DFT results

formula, space group, case, theory, result, experimental value
wurtzite ZnO, No. 186, -, rVV10, calculated smallest direct gap 0.57 eV, band gap = 3.2 eV (wurtzite)
monoclinic AgTeO4, No. 15, -, DFT-HSE06, calculated smallest direct gap 1.77 eV; calculated Eg^SOC 1.74 eV, -
monoclinic CaPbBr4 (calcium lead bromide), No. 10, -, DFT-HSE06, calculated smallest direct gap 4.38 eV; calculated Eg^SOC 3.55 eV; calculated SOC-corrected minimum direct gap 3.67 eV, -
C7H7N3O3, Pmn21, -, DFT-HSE06, calculated smallest direct gap 3.42 eV; calculated Eg^SOC 3.42 eV, -
FrSH, I4/m, -, DFT-HSE06, calculated smallest direct gap 4.32 eV; calculated Eg^SOC 4.22 eV; calculated SOC-corrected minimum direct gap 4.22 eV, -
orthorhombic Sr3P2 (strontium phosphide), No. 62, non-spin-polarized, DFT-r2SCAN, calculated smallest direct gap 1.39 eV, -
monoclinic YAgI4O12, No. 9, -, r2SCAN+rVV10, calculated smallest direct gap 2.53 eV; calculated Eg^SOC 2.42 eV, -
tetragonal KBr2F11, No. 140, -, DFT-HSE06, calculated smallest direct gap 4.46 eV; calculated Eg^SOC 4.43 eV, -
cubic double perovskite WZnBa2O6, -, single point on the r2SCAN geometry, G₀W₀@r2SCAN, calculated smallest direct gap 4.93 eV, -
monoclinic Pt2RhO6 (platinum rhodium oxide), No. 12, -, DFT-HSE06, calculated smallest direct gap 1.33 eV, -
orthorhombic BaSi2O2N2, No. 36, -, DFT-HSE06, calculated smallest direct gap 4.48 eV; calculated Eg^SOC 4.44 eV, BaSi2O2N2 (phase not stated): band gap = 6.6 eV
monoclinic Na2CoCO7S, No. 4, -, DFT-HSE06, calculated smallest direct gap 4.59 eV, -
CaMg2Bi2, P-3m1, on the r2SCAN+rVV10 structure, HSE06 with spin-orbit coupling, calculated smallest direct gap 0.51 eV, -
monoclinic ReLi2NaRb2O6, No. 12, -, DFT-r2SCAN, calculated smallest direct gap 2.83 eV; calculated Eg^SOC 2.59 eV, -
monoclinic AuGe2Si21O48, No. 5, -, DFT-HSE06, calculated smallest direct gap 1.21 eV, -
monoclinic Zn2Sn3O8 (zinc tin oxide), No. 12, -, DFT-HSE06, calculated smallest direct gap 3.25 eV; calculated Eg^SOC 3.13 eV; calculated SOC-corrected minimum direct gap 3.25 eV, -
monoclinic Tl2U2HfSe6 (thallium uranium hafnium selenide), No. 12, -, DFT-HSE06, calculated smallest direct gap 0.83 eV, -
orthorhombic ZnCaSrSbP, No. 36, -, DFT-HSE06, calculated smallest direct gap 1.38 eV; calculated Eg^SOC 0.61 eV; calculated SOC-corrected minimum direct gap 1.34 eV, -
trigonal MnF3 (manganese fluoride), No. 150, -, DFT-HSE06, calculated smallest direct gap 2.59 eV, -
spinel Cr2CaO4, -, -, DFT-HSE06, calculated smallest direct gap 4.49 eV, -
monoclinic MnAuBr6 (manganese gold bromide), No. 12, -, DFT-HSE06, calculated smallest direct gap 1.41 eV; calculated Eg^SOC 1.20 eV, -
orthorhombic CrOBr, No. 59, -, r2SCAN+U+rVV10, calculated smallest direct gap 1.81 eV, -
elpasolite LuNaCs2Cl6, No. 225, -, DFT-HSE06, calculated smallest direct gap 6.89 eV; calculated Eg^SOC 6.82 eV, -
monoclinic CuCrW2O8 (copper chromium tungsten oxide), No. 15, -, DFT-HSE06, calculated smallest direct gap 1.76 eV; calculated Eg^SOC 1.62 eV, -
monoclinic U2Am3O10 (uranium americium oxide), No. 12, -, DFT-HSE06, calculated smallest direct gap 0.36 eV, -
orthorhombic AgN3O4, No. 61, -, DFT-r2SCAN, calculated smallest direct gap 2.12 eV, -
β-Ga2O3, No. 12, -, DFT-HSE06, calculated smallest direct gap 4.20 eV; calculated Eg^SOC 4.18 eV, "smallest direct gap = 4.9 eV (β, ARPES), band gap = 4.8 eV"
BiZnO2I, P21/m, -, DFT-HSE06, calculated smallest direct gap 3.57 eV; calculated Eg^SOC 2.76 eV; calculated SOC-corrected minimum direct gap 2.92 eV, -
trigonal Ra3Cr2H12 (radium chromium hydride), No. 164, -, DFT-HSE06, calculated smallest direct gap 4.52 eV; calculated Eg^SOC 4.46 eV, -
tetragonal TlOsO4 (thallium osmium oxide), No. 88, -, DFT-HSE06, calculated smallest direct gap 1.11 eV, -
La2CoO5, Pnma, -, DFT-HSE06, calculated smallest direct gap 0.24 eV, -
monoclinic C10H24Cl2GeP2, No. 15, -, DFT-HSE06, calculated smallest direct gap 4.87 eV; calculated Eg^SOC 4.82 eV, -